Calculations on orthorhombic ordered Mg0.5Cd0.5S (Pmn21, orthorhombic) with sX-LDA yield a calculated E_gap of 2.59 eV.
With evGW0@r²SCAN, we obtain for dolomite MgCaC2O6 (+1.6% uniaxial strain along [11-20], other dimensions held) a calculated E_gap of 9.15 eV.
Calculations on a random alloy of SnS1.741Te0.259 (P-3m1) with HSE06 yield a calculated E_gap of 1.49 eV.
Calculations on orthorhombic HfSrO3 (Cmcm, orthorhombic) (-1% uniaxial strain along [100]) with WC yield a calculated E_gap of 3.67 eV. In experiments on unstrained HfSrO3 (cubic perovskite, Pm-3m), the band gap is 6.1 eV.
With HSE06, we obtain for rhombohedral Sc2C3N6 (R-3c, rhombohedral) a calculated E_gap of 4.71 eV.
Calculations on ScZrAsP (P4/mmm) with r2SCAN yield a calculated E_gap of 0.00 eV.
Calculations on rhombohedral Co3B7O13I (R3c, rhombohedral) with HSE06 yield a calculated E_gap of 4.48 eV.
With GW (G₀W₀@PBEsol), we obtain for LiNbO3-type TaLiO3 (+0.8% biaxial strain in the (10-10) plane) a calculated E_gap of 5.48 eV. Experimentally, unstrained TaLiO3 (R3c) has a band gap of 4.8 eV.
Calculations on CaSe (P63/mmc) with r²SCAN+rVV10 yield a calculated E_gap of 2.63 eV. In experiments on CaSe (NaCl structure, Fm-3m), the band gap is 3.85 eV (2 K, indirect, X-Gamma).
Calculations on orthorhombic Au2RbPS4 (I222, orthorhombic) with HSE06 yield a calculated E_gap of 2.35 eV.
Calculations on tetragonal BeMgTe2 (P-4m2, tetragonal) with r²SCAN+rVV10 yield a calculated E_gap of 2.56 eV.
Calculations on orthorhombic RuMo2Nb3 (Cmmm, orthorhombic) (-0.75% biaxial strain in the (001) plane) with r2SCAN yield a calculated E_gap of 0.00 eV.